SrFe(PO4)F2 (P21/c, no. 14)
functional: r2SCAN+U
elastic constant (C46): -8.1 GPa

Ca8In2Ge (C2/m, no. 12)
functional: r2SCAN
elastic constant (C46): 1.8 GPa